DFT results

At the DFT-r2SCAN level, HfNiPt$_{2}$ in P4/mmm, #123 (remark: metallic, and in good metals electrons carry most of the heat) shows a Wiedemann–Franz estimate of κ$_{e}$ at T = 300 K of 78 W m⁻¹ K⁻¹, a B/G ratio of 2.09, a longitudinal speed of sound of 4.69 km/s, a transverse speed of sound of 2.54 km/s, a mean sound velocity v$_{m}$ of 2.83 km/s, a Debye temperature θ$_{D}$ of 342 K and an amorphous limit of the lattice thermal conductivity of 0.89 W m⁻¹ K⁻¹. According to r2SCAN with HSE06 band edges, Ba vacancy in BaZn3V2O8(OH)2 in R-3m (in the growth that favours it most) (remark: By its imaginary polar vibration the perfect crystal would distort at 0 K, and these numbers are for the undistorted form) has an E$_{form}$ (E$_{F}$ at midgap) of 0.77 eV. According to r2SCAN+rVV10, NiCoSe$_{4}$ in P2/m, #10 has an average Bader charge of Ni of 0.47 e, an average Bader charge of Co of 0.54 e and an average Bader charge of Se of -0.25 e. At the DD-r2SCANH level, Ba$_{3}$SiSe$_{3}$SO in Cm, #8 shows a calculated VBM–CBM gap of 4.33 eV. At the DFT-r2SCAN level, C15b GdMgNi$_{4}$ shows an elastic stiffness constant C$_{11}$ of 198 GPa, an elastic stiffness constant C$_{12}$ of 98.4 GPa and an elastic stiffness constant C$_{44}$ of 70.1 GPa. At the DFT-r2SCAN level, SrZnSbH in P4/nmm shows a density of states at the Fermi energy of 0.016 per eV per atom. At the DFT-HSE06 level, MgCd$_{2}$SSe$_{2}$ in Imm2, #44 shows an E$_{form}$ of -1.00 eV per atom. According to DFT-r2SCAN, SrCr$_{2}$As$_{2}$ in I4/mmm, #139 has an elastic stiffness constant C$_{11}$ of 103 GPa, an elastic stiffness constant C$_{12}$ of 34.4 GPa, an elastic stiffness constant C$_{13}$ of 43.1 GPa, an elastic stiffness constant C$_{33}$ of 79.0 GPa, an elastic stiffness constant C$_{44}$ of 31.1 GPa and an elastic stiffness constant C$_{66}$ of 33.1 GPa. At the GW (G0W0@r2SCAN) level, Rb$_{2}$NaCoF$_{6}$ in Immm, #71 shows a calculated minimum vertical gap between the valence and conduction bands of 4.22 eV, a calculated SOC-corrected band gap of 4.21 eV, a renormalisation factor Z at the valence-band maximum of 0.70 and a QP weight at the CBM of 0.70. According to DFT-HSE06, NaLiMgSi in F$\bar{4}$3m, #216 has a calculated minimum vertical gap between the valence and conduction bands of 1.83 eV and a calculated SOC-corrected band gap of 0.40 eV. At the DFT-r2SCAN level, HfMnCo$_{4}$ in F$\bar{4}$3m, #216 shows a calculated SOC-corrected band gap of 0.00 eV. At the HISS level, Hf$_{3}$NbO$_{8}$ in Cmmm, #65 shows a calculated VBM–CBM gap of 0.00 eV. At the r2SCAN+rVV10 level, LaY$_{5}$Te$_{6}$ in C2/m, #12 shows a N_5d(E$_{F}$) of La in states/(eV·La atom) of 0.98, a N_4f(E$_{F}$) of La in states/(eV·La atom) of 0.23, a N_4d(E$_{F}$) of Y in states/(eV·Y atom) of 0.88, a N_5s(E$_{F}$) of Te in states/(eV·Te atom) of 0.009 and a N_5p(E$_{F}$) of Te in states/(eV·Te atom) of 0.078. According to r2SCAN+rVV10, monolayer PdSe2 on Pb(100) has an unrelaxed separation energy per unit area of 0.477 J/m², an interface distance d of 2.801 Å, a work function Φ of the contact of 3.991 eV and a vacuum level shift on adding the 2D layer of 0.557 eV. According to r2SCAN+rVV10, the (110) surface of petzite (AuAg₃Te₂) has a surface energy per unit area of 0.46 J/m². At the DFT-r2SCAN level, Rb$_{2}$MoO$_{2}$F$_{4}$ in Cmc2$_{1}$, #36 shows a nearest-neighbour Mo–O distance of 1.72 Å, a nearest-neighbour Mo–F distance of 1.90 Å and a nearest-neighbour Rb–F distance of 2.84 Å.